{"compound": "Y6RuRh5", "space_group": "Cmmm", "method": "HSE06", "DOS within ~0.4 eV of EF [states/eV per atom]": 0.298}
{"compound": "Cs2LaAgI6", "space_group": "P-3m1", "system": "(10-10) surface, 21.7 Å film", "method": "HSE06", "calculated band-gap energy [eV]": 3.48}
{"compound": "In3GaP2Sb2", "space_group": "R3m", "system": "biaxially strained by +2.4% in the (0001) plane", "method": "PBEsol", "remark": "without LO-TO splitting", "highest-frequency Γ mode without LO–TO splitting [1/cm]": 329}
{"compound": "Nb4V2Si5", "space_group": "Ibam", "method": "r2SCAN", "RMS atomic displacement (Nb, a axis, 298 K) [Å]": 0.056, "rms displacement of Nb along the b axis at 298 K [Å]": 0.059, "rms vibrational amplitude of niobium in the c direction at 298 K [Å]": 0.058, "RMS atomic displacement (V, a axis, 298 K) [Å]": 0.063, "rms displacement of V along the b axis at 298 K [Å]": 0.055, "rms vibrational amplitude of vanadium in the c direction at 298 K [Å]": 0.054}
{"compound": "AGGS", "space_group": "I-4", "method": "r2SCAN", "remark": "signs depend on the cell's orientation", "electronic contribution to the electro-optic coefficient r41 [pm/V]": 2.36, "electronic contribution to the electro-optic coefficient r63 [pm/V]": 2.36, "electronic contribution to the electro-optic coefficient r51 [pm/V]": -1.00, "electronic contribution to the electro-optic coefficient r13 [pm/V]": -1.00}
{"compound": "Sr8CoIrAu2", "space_group": "I4/mmm", "method": "LDA", "calculated band-gap energy [eV]": 0.00}
{"compound": "Ca2FeNbO6", "space_group": "R3", "method": "r²SCAN+U", "density ρ [g/cm3]": 4.53, "decomposition energy (negative if stable) [meV atom⁻¹]": 20}
{"compound": "La6Sb2Te3S", "space_group": "C2/m", "method": "r²SCAN+rVV10", "average QTAIM charge of La [e]": 1.53, "average QTAIM charge of Sb [e]": -1.70, "average QTAIM charge of Te [e]": -1.38, "average QTAIM charge of S [e]": -1.64}
{"compound": "orthorhombic SrN6(011)/cuprite Cu2O(110) interface", "method": "r²SCAN+rVV10 with HSE06 band edges", "VBO (SrN6 − Cu2O) [eV]": -1.86, "CBO (SrN6 − Cu2O) [eV]": 1.10}
{"compound": "α-magnesium sesquicarbide", "system": "biaxially strained by -2% in the (001) plane", "method": "HSE06", "V/N [A^3/atom]": 12.2}
{"compound": "Cr3(P2O7)2", "space_group": "P-1", "method": "r²SCAN+U", "remark": "without LO-TO splitting", "highest-frequency Γ mode without LO–TO splitting [1/cm]": 1298}
{"compound": "Y2AsBr2", "space_group": "R-3m", "method": "vdW-DF3-opt2", "total magnetic moment per atom [μB per atom]": 0.00}
{"compound": "CaHfCu4Al2", "space_group": "P-6m2", "system": "titanium substitutional on hafnium, site fraction 1/4", "method": "r²SCAN+SOC", "DOS within ~0.4 eV of EF [states/eV per atom]": 0.422}
{"compound": "BaSrLa2", "space_group": "P4mm", "method": "r2SCAN", "saturation magnetic polarisation Js [T]": 0.006, "degree of spin polarisation at the Fermi energy [%]": 17}
{"compound": "Sr6Pt2Au", "space_group": "P-31m", "system": "biaxially strained by -1.2% in the (0001) plane", "method": "PET-MAD-S 1.6 (machine-learned potential)", "strain energy per atom [meV atom⁻¹]": 1.626, "mean biaxial stress (tension positive) [GPa]": -0.566}
{"compound": "FeCuC5N6O", "space_group": "I4mm", "system": "-2.4% biaxial strain in the (001) plane", "method": "PBEsol", "calculated band-gap energy [eV]": 0.92}
{"compound": "CuHg2BS4", "space_group": "I-4", "system": "temperature: 300, mass of: B, mass: 114.8", "method": "Boltzmann equation in the hybrid HSE06, with B's mass set to 114.8", "off-diagonal share of the phonon thermal conductivity at 300 K in an HSE06 BTE calculation with the mass of one atomic species changed [%]": 9.96, "Γ_4ph/Γ_total of heat-carrying modes (300 K, BTE, HSE06, modified mass for one element) [%]": 25.4, "Λ50% of κL accumulation (300 K, BTE, HSE06, one element's mass changed) [nm]": 44.9, "κ_lat(300 K) along the a axis from the BTE with HSE06 force constants and mass substitution on one element [W/(m K)]": 1.27, "HSE06 phonon thermal conductivity in the b direction at 300 K from Boltzmann transport theory with one element's mass artificially altered [W/(m K)]": 1.27, "κ_lat,c (300 K, BTE, HSE06, mass substitution on one element) [W/(m K)]": 1.02}
{"compound": "La6In5Al", "space_group": "Immm", "method": "r2SCAN", "ħω_p (intraband, unscreened) [eV]": 2.90, "smallest principal Drude plasma energy ħω_p [eV]": 2.80, "energy of the lowest plasmon mode [eV]": 11.59, "−Re(ε)/Im(ε) at a wavelength of 633 nm": 0.09, "solar absorptivity of the opaque material [%]": 38, "luminous transmittance T_lum for a 10 nm thin film [%]": 20}
{"compound": "HfZn2/c-BN(110)", "method": "r²SCAN with HSE06 band edges", "remark": "this method failed its lab check", "electron Schottky barrier [eV]": 2.81, "hole Schottky barrier [eV]": 2.97}
{"compound": "Cu6PaO8Cl", "space_group": "Fm-3m", "method": "r²SCAN shifted to the HSE06 gap", "direct optical absorption onset E_onset at 10 μm⁻¹ [eV]": 3.31, "α at 589 nm (direct transitions only) [per μm]": 0.00, "maximum theoretical PV efficiency for a 0.5-micrometer-thick absorber (direct absorption only) [%]": 2.1}
{"compound": "C12H12Br2Cl2CuN2", "space_group": "P-1", "method": "r²SCAN+rVV10", "zz component of the N electric-field-gradient tensor in its principal axis system [×10²¹ V/m²]": -5.34, "(Vxx − Vyy)/Vzz at the N site": 0.14, "magnitude of the N quadrupole coupling constant [MHz]": 2.64, "highest N NQR frequency [MHz]": 2.07, "zz component of the Cu electric-field-gradient tensor in its principal axis system [×10²¹ V/m²]": -3.51, "(Vxx − Vyy)/Vzz at the Cu site": 0.13}
{"compound": "DyPt4In4", "space_group": "P63/mmc", "method": "r2SCAN", "intrinsic resistivity at 300 K [μΩ-cm]": 15.0}
{"compound": "half-Heusler LuNiBi", "system": "at a temperature of 300 K", "method": "r2SCAN", "median MFP of heat-carrying phonons [nm]": 50, "median velocity of the phonons responsible for heat conduction [km s⁻¹]": 2.1, "thermal-conductivity-weighted median phonon lifetime [ps]": 18}
{"compound": "rutile-type ruthenium(IV) oxide", "measured": "highest zone-centre phonon = 716 cm⁻¹ (rutile, single crystal, B2g, highest of Raman-active modes only, Raman scattering)", "method": "LAK", "remark": "without LO-TO splitting", "highest-frequency Γ mode without LO–TO splitting [1/cm]": 695}
{"compound": "Ba2TaAs3", "space_group": "Cmcm", "system": "at a temperature of 600 K", "method": "r²SCAN+rVV10", "frequency at which the normalised accumulated lattice thermal conductivity for 100 nm crystallites reaches 50% [1/cm]": 52, "frequency at which the normalised accumulated lattice thermal conductivity for 100 nm crystallites reaches 90% [1/cm]": 124}
{"compound": "K2CeS3", "space_group": "C2/m", "method": "r²SCAN+rVV10", "average atomic basin volume of potassium from Bader analysis [Å^3]": 21.2, "average atomic basin volume of cerium from Bader analysis [Å^3]": 18.9, "average atomic basin volume of sulfur from Bader analysis [Å^3]": 34.9}
{"compound": "Hf4TiIn3", "space_group": "P4/mmm", "method": "r2SCAN", "product of resistivity and electron mean free path along the least favourable axis [×10⁻¹⁶ Ω m²]": 32.5}
{"compound": "HfW2N4", "space_group": "Pmc21", "method": "r2SCAN", "V/N [A^3/atom]": 11.3}
{"compound": "Sc5MgCo4", "space_group": "R-3m", "method": "r2SCAN", "remark": "the magnetic order is undecided", "highest magnetic moment on any atom [μB]": 1.39, "saturation magnetic polarisation Js [T]": 0.08, "abs(P(EF)) [%]": 13, "min(E_non-FM) − EFM [meV per magnetic atom]": 4}
{"compound": "GdSn3", "space_group": "P4/mmm", "method": "PBEsol+U", "DOS within ~0.4 eV of EF [states/eV per atom]": 0.480, "max. atomic spin moment ms [μB]": 6.946}
{"compound": "Ca2MgBiN", "space_group": "P4/mmm", "method": "r2SCAN", "CIE L*": 64, "a*": -1, "yellowness (b*)": -5, "CIELAB chroma C*": 5}
{"compound": "SnGeSe", "space_group": "P4/nmm", "method": "PET-MAD-S 1.6 (machine-learned potential)", "V/N [A^3/atom]": 24.9}